1. La4Se3 (space group R-3m, #166): r2SCAN+rVV10 net spin moment 0.00 μB per atom
2. ZnGaAlGeN4 (space group I-4, #82): r²SCAN shear modulus G 112 GPa, elastic modulus 283 GPa
3. monoclinic AgSbS2 (space group C2/c, #15), n-type carriers: r2SCAN with spin–orbit coupling thermopower at 900 K for a doping level of 1e+18 cm⁻³ -658 μV/K, thermopower at 900 K for a doping level of 1e+19 cm⁻³ -461 μV/K, thermopower at 900 K for a doping level of 1e+20 cm⁻³ -265 μV/K, thermopower at 900 K for a doping level of 1e+21 cm⁻³ -93 μV/K
4. C4H16Mn2N2O14P2 (space group P21/c, #14): HSE theoretical min. direct gap 3.76 eV